Computed values

- Gd2Ti2O7 (Fd-3m): r2SCAN+U unit cell volume (88 atoms) 1057 Å³
- Ir7Ni (C2/m, monoclinic): PET-OMat-S (machine-learned potential) unit cell volume (Z = 2) 226.4 Å³, volume per atom 14.15 Å³
- CaBi2SnO6 (R3, rhombohedral): DFT-LDA cell volume (hexagonal axes) 423.6 Å³, number of atoms in the cell 30
- NaLiClI (P4/mmm, tetragonal): PET-MAD-S 1.6 (machine-learned potential) cell volume V 100.5 Å³, number of formula units Z 1
- ZnSe (Cmc21, orthorhombic): r2SCAN meta-GGA cell volume V (8 atoms) 182.1 Å³
- Ca2B2O5 (P21/c, monoclinic): r2SCAN meta-GGA unit-cell volume 432.4 Å³, number of formula units Z 4
- In2PBi (R3m): PET-OMAD-S (machine-learned potential) unit cell volume (hexagonal axes) 373.9 Å³, number of atoms in the cell 12
- Cd2HgS3 (P3m1, trigonal): PBE+D3 unit cell volume 153.2 Å³, number of atoms in the cell 6
- Ti3S (I-4, tetragonal): r2SCAN meta-GGA volume of the conventional unit cell (32 atoms) 478.4 Å³, volume per atom 14.95 Å³
- TiTe2 (P63mc): HSE06+D3(BJ) unit cell volume (Z = 2) 149.5 Å³, volume per atom 24.91 Å³
- Cs3ThI7 (Cm, monoclinic): r2SCAN+rVV10 volume of the conventional unit cell (Z = 2) 1144 Å³
- C6H18SSi2 (C2/c, monoclinic): PET-MAD-S 1.6+D3(BJ) (machine-learned potential) unit-cell volume 1051 Å³, number of formula units Z 4, volume per atom 9.729 Å³
- Sn3SiGeC3 (P3m1, trigonal): rev-vdW-DF2 cell volume V 137.9 Å³, number of atoms in the cell 8, volume per atom 17.24 Å³
- SrZn2Al5 (Immm, orthorhombic): r2SCAN meta-GGA volume of the unit cell (Z = 2) 305.3 Å³
- BaCaCu (I4mm): DFT (PBEsol) unit cell volume 190.4 Å³, number of formula units Z 2, volume per atom 31.73 Å³
- TiMoSi2C4 (P3m1, trigonal): vdW-DF2 conventional cell volume (Z = 1) 99.05 Å³, volume per atom 12.38 Å³
- W2Mo2S7Se (P3m1, trigonal): GFN1-xTB (tight binding) volume of the conventional unit cell 209.9 Å³, number of atoms in the cell 12
- Mg2BeZn2Te5 (I-4m2): MS0 cell volume V (20 atoms) 583.3 Å³, volume per atom 29.16 Å³
- Ta2Se3 (P21/m, monoclinic): r2SCAN meta-GGA unit cell volume 203.9 Å³, number of formula units Z 2, volume per atom 20.39 Å³
- K2GeTeO6 (Imma, orthorhombic): r2SCAN meta-GGA unit cell volume 532.0 Å³, number of atoms in the cell 40
- Zr3Ag2AuAl3 (P-62m, hexagonal): HSE06 hybrid DFT unit cell volume 167.6 Å³, number of atoms in the cell 9
- MnI2 (Pbcn, orthorhombic): r2SCAN+U+rVV10 unit cell volume 395.5 Å³, number of formula units Z 4, volume per atom 32.96 Å³
- W (Im-3m, cubic): DFT (PBE) unit cell volume 32.09 Å³, number of atoms in the cell 2
- rock-salt SnSe (Fm-3m): DFT (PBEsol) cell volume 210.7 Å³, number of formula units Z 4
- Pr3Ni2Sn7 (Cmmm): r2SCAN meta-GGA conventional cell volume 583.0 Å³, number of atoms in the cell 24, volume per atom 24.29 Å³
- Tl2CdZnF6 (P4/mmm): r2SCAN meta-GGA conventional cell volume 156.3 Å³, number of atoms in the cell 10, volume per atom 15.63 Å³
- Ti2PtNiGe2 (R3m): SCAN unit-cell volume (hexagonal axes) 285.9 Å³, number of formula units Z 3, volume per atom 15.89 Å³
- GaCl (Cmcm, orthorhombic): optB86b-vdW unit cell volume (8 atoms) 195.0 Å³
- LaIr2B2 (Fddd, orthorhombic): HSE06 hybrid DFT cell volume V (Z = 8) 606.1 Å³, volume per atom 15.15 Å³
- MgHgS2 (R-3m, rhombohedral): PET-OMAD-S+D3(BJ) (machine-learned potential) cell volume (hexagonal axes) 271.7 Å³, number of formula units Z 3
- Sc2HfAg (P4/mmm, tetragonal): r2SCAN meta-GGA unit cell volume (4 atoms) 86.08 Å³, volume per atom 21.52 Å³
- TiVGe2Si2 (F222): MACE-MPA-0 (machine-learned potential) unit cell volume (Z = 4) 344.7 Å³, volume per atom 14.36 Å³